AgPd3Sc4 (P4/mmm) by r2SCAN meta-GGA -> permittivity at 633 nm (ε1) -4.6, permittivity at 633 nm (ε2) 5.5
Hf3N (P6322) by revTPSS (remark: doubtful: it includes the strain energy of another functional's geometry) -> formation energy -1.02 eV/atom
Ga2CoLa6 (P-62m) by r2SCAN meta-GGA -> volume 28.5 Å³/atom
ZnAgNi2 (Fm-3m), at 16 GPa by HISS -> volume 11.7 Å³/atom